Computed values

Calculations on BiLuSe3 in C2/m, #12 with r2SCAN+rVV10 yield a unit cell volume of 576.8 Å³ and a number of formula units Z of 4.
With r2SCAN+rVV10, we obtain for Pb3S4Sr in R-3m, #166 a unit cell volume (hexagonal axes) of 637.4 Å³ and a number of formula units Z of 3.
Calculations on AuInO2 in P63/mmc, #194 with DFT-r2SCAN yield a volume of the unit cell of 118.0 Å³, a number of formula units Z of 2 and a volume per atom of 14.75 Å³.
Calculations on IrNi4 in Immm, #71 with vdW-DF2 (remark: doubtful) yield a unit cell volume (Z = 2) of 127.2 Å³.
With DFT-r2SCAN, we obtain for GeAs2Te2 in P21/m a unit cell volume (10 atoms) of 279.1 Å³.
Calculations on geikielite (MgO3Ti) with MACE-MPA-0 (machine-learned potential) yield a unit cell volume (hexagonal axes) of 319.1 Å³, a number of formula units Z of 6 and a volume per atom of 10.64 Å³.
Calculations on double perovskite Cl6Cs2NaY with DFT-HSE06 yield a volume of the unit cell (40 atoms) of 1271 Å³.
Calculations on ordered Ta0.5Nb0.5N in P-3m1, #164 with revTPSS yield a cell volume V of 129.3 Å³, a number of atoms in the cell of 12 and a volume per atom of 10.78 Å³.
With PET-OMAD-S (machine-learned potential), we obtain for ordered Ga0.75Al0.25As0.75Sb0.25 in Pmm2, #25 a unit cell volume of 193.6 Å³, a number of atoms in the cell of 8 and a volume per atom of 24.20 Å³.
With DFT-PBEsol, we obtain for Ca6AuZn5 in Cmmm a unit cell volume of 560.7 Å³ and a number of atoms in the cell of 24.
With DFT-r2SCAN, we obtain for AlGeIr4Mn2 in P4/mmm, #123 a conventional cell volume of 110.7 Å³ and a number of atoms in the cell of 8.
Calculations on CeAu2Cl6 in C2/c with r2SCAN+rVV10 yield a unit cell volume (Z = 4) of 968.8 Å³.
With SCAN, we obtain for BaS5Sn2 in Pccn, #56 a volume of the unit cell of 827.8 Å³ and a number of formula units Z of 4.
Calculations on AlMn in Pm-3m, #221 with DFT-r2SCAN yield a unit cell volume (Z = 1) of 27.73 Å³.
With DFT-PBE, we obtain for AlLi5Si in R3m, #160 a unit cell volume (hexagonal axes) of 322.8 Å³ and a number of formula units Z of 3.
With MACE-MPA-0 (machine-learned potential), we obtain for CuPt2Zn5 in I4/mmm, #139 a unit-cell volume of 225.8 Å³ and a number of atoms in the cell of 16.
With r2SCAN+U, we obtain for FeO2 in Pa-3, #205 a volume of the conventional unit cell (Z = 4) of 116.0 Å³.
With MACE-MPA-0 (machine-learned potential), we obtain for Ge3S2Se in P-3m1, #164 a volume of the unit cell (6 atoms) of 126.4 Å³.
With PET-OMat-S (machine-learned potential), we obtain for C3Hf2W in P-3m1, #164 a unit cell volume (Z = 1) of 70.30 Å³.
Calculations on BaBi2Al2O7 in R32 with DFT-PBEsol yield a volume of the conventional unit cell (hexagonal axes) of 632.4 Å³, a number of formula units Z of 3 and a volume per atom of 17.57 Å³.
With DFT-PBEsol, we obtain for Ba3HfO9Pb2 in P4/mmm, #123 a unit cell volume of 227.4 Å³, a number of atoms in the cell of 15 and a volume per atom of 15.16 Å³.
With LAK, we obtain for CoGaMn2 in F-43m, #216 (remark: doubtful: the run may have ended in a false, metastable or unconverged electronic or spin state) a cell volume (16 atoms) of 216.8 Å³.
Calculations on HfN5Sc4 in I4/m, #87 with DFT-r2SCAN yield a conventional cell volume (Z = 2) of 227.4 Å³.
With PBEsol+SOC, we obtain for ThSn in Pm-3m a volume of the unit cell of 55.85 Å³, a number of atoms in the cell of 2 and a volume per atom of 27.92 Å³.